Calculated properties

compound  symmetry  theory  result
chalcopyrite magnesium silicon phosphide  -  HSE06  unit cell volume 331.6 Å³; number of formula units Z 4; volume per atom 20.72 Å³
ordered CdSe0.5S0.5  P6_3mc  SevenNet-0 (machine-learned potential)  cell volume 224.7 Å³; number of atoms in the cell 8
ScGe2TaO6  Amm2  PET-OMAD-S (machine-learned potential)  unit cell volume 263.9 Å³; number of atoms in the cell 20; volume per atom 13.20 Å³
HgCd5S3Se3  P3m1  BEEF-vdW  cell volume V (Z = 1) 345.1 Å³